First-principles data

Formula & Space group & Method & Result \\
\hline
Ca$_3$La$_2$Y$_2$ & #65 & DFT-r2SCAN & main component V$_{zz}$ of the EFG tensor at La 5.57 ×10²¹ V/m²; lanthanum electric field gradient (EFG) asymmetry parameter 0.07; absolute value of eQV_zz/h at the lanthanum nucleus 27.7 MHz; highest ν$_{NQR}$(La) 5.94 MHz; main component V$_{zz}$ of the EFG tensor at Y -2.19 ×10²¹ V/m²; yttrium electric field gradient (EFG) asymmetry parameter 0.05 \\
LiFeAlF$_6$ & #102 & r2SCAN+U & main component V$_{zz}$ of the EFG tensor at Li -0.071 ×10²¹ V/m²; lithium electric field gradient (EFG) asymmetry parameter 0.70; absolute value of eQV_zz/h at the lithium nucleus 0.069 MHz; highest ν$_{NQR}$(Li) 0.037 MHz; main component V$_{zz}$ of the EFG tensor at Fe 19.1 ×10²¹ V/m²; iron electric field gradient (EFG) asymmetry parameter 0.15 \\
Br$_2$Cl$_6$CsPu & P$\bar{1}$ & r2SCAN+U & main component V$_{zz}$ of the EFG tensor at Cs 2.97 ×10²¹ V/m²; cesium electric field gradient (EFG) asymmetry parameter 0.87; absolute value of eQV_zz/h at the cesium nucleus 0.246 MHz; highest ν$_{NQR}$(Cs) 0.048 MHz; main component V$_{zz}$ of the EFG tensor at Br 104 ×10²¹ V/m²; bromine electric field gradient (EFG) asymmetry parameter 0.09 \\
La2Zn2Sn3 & Cmcm & DFT-r2SCAN & main component V$_{zz}$ of the EFG tensor at Zn -2.82 ×10²¹ V/m²; zinc electric field gradient (EFG) asymmetry parameter 0.61; absolute value of eQV_zz/h at the zinc nucleus 8.31 MHz; highest ν$_{NQR}$(Zn) 2.34 MHz \\
beta-strontium cyanamide & #166 & DFT-r2SCAN & main component V$_{zz}$ of the EFG tensor at N 1.39 ×10²¹ V/m²; nitrogen electric field gradient (EFG) asymmetry parameter 0.00; absolute value of eQV_zz/h at the nitrogen nucleus 0.685 MHz; highest ν$_{NQR}$(N) 0.514 MHz \\
C$_7$H$_{18}$Br$_2$N$_4$OPdS & #2 & r2SCAN+rVV10 & main component V$_{zz}$ of the EFG tensor at O 16.7 ×10²¹ V/m²; oxygen electric field gradient (EFG) asymmetry parameter 0.13; absolute value of eQV_zz/h at the oxygen nucleus 10.4 MHz; highest ν$_{NQR}$(O) 3.10 MHz; main component V$_{zz}$ of the EFG tensor at S -20.0 ×10²¹ V/m²; sulfur electric field gradient (EFG) asymmetry parameter 0.35 \\
Y$_2$IrPtC & #123 & DFT-r2SCAN & main component V$_{zz}$ of the EFG tensor at Y -12.4 ×10²¹ V/m²; yttrium electric field gradient (EFG) asymmetry parameter 0.43; main component V$_{zz}$ of the EFG tensor at C -3.70 ×10²¹ V/m²; carbon electric field gradient (EFG) asymmetry parameter 0.00 \\
Ca$_3$GaN$_3$ & #64 & DFT-r2SCAN & main component V$_{zz}$ of the EFG tensor at Ga 4.81 ×10²¹ V/m²; gallium electric field gradient (EFG) asymmetry parameter 0.86; absolute value of eQV_zz/h at the gallium nucleus 19.9 MHz; highest ν$_{NQR}$(Ga) 11.1 MHz \\